Crystal	Space group	Method	Lowest optical phonon at the zone centre (negative if imaginary) [cm⁻¹]
SrAu4P2 (strontium gold phosphide)	R-3m	PBEsol	-69.11